DFT results

Compound  Space group  Functional  Remark  Result
BaPtSb  P-6m2  r2SCAN+rVV10  -  total spin moment 0.00 μB per formula unit
L12 HfAl3  Pm-3m  PBEsol  -  net magnetic moment 0.00 μB per formula unit
BiLaOSe$_2$  P4/nmm  HSE06+D3  -  net magnetic moment 0.00 μB per formula unit
Nb6AlSn  Pm-3  r²SCAN  the magnetic order is undecided  magnetic moment 1.31 μB per formula unit
Yb2CuPo2O6(SO4)2  P-1  r2SCAN+U  -  total spin moment 0.00 μB per formula unit
PdCuO$_2$  P4$_2$/mmc  r²SCAN  -  magnetic moment per formula unit 0.00 μB
Tl4GdTe3  I4/mcm  r2SCAN+rVV10  the magnetic order is undecided  total spin moment 7.48 μB/formula unit
CuCa$_{16}$Ba$_7$Br$_{48}$  Cm  r2SCAN0  the magnetic order is undecided  total spin moment 1.00 μB per formula unit
Pt$_4$Co$_2$Fe$_3$  C2/m  BEEF-vdW  -  magnetic moment 13.59 μB per formula unit
GaMnLi$_4$As$_3$  Pmmn  r2SCAN+rVV10  -  magnetic moment 0.00 μB/formula unit
CoLaB$_3$O$_7$  Cmme  r2SCAN+U  -  total magnetic moment 0.00 μB/formula unit
Mo$_2$Na$_5$F$_{13}$  C2/m  r2SCAN+U  -  magnetic moment per formula unit 0.00 μB
Al$_4$MnTi$_3$Y$_2$C$_2$  Fmmm  r2SCAN+rVV10  not the ground state  total spin moment 2.48 μB per formula unit
CoBe5  F-43m  r²SCAN  -  total magnetic moment 0.14 μB/formula unit
ULi$_4$F$_8$  Pnma  r2SCAN+U  -  magnetic moment per formula unit 2.00 μB
IrSc$_4$B$_2$As  I4/mcm  r²SCAN  -  total magnetic moment 0.38 μB per formula unit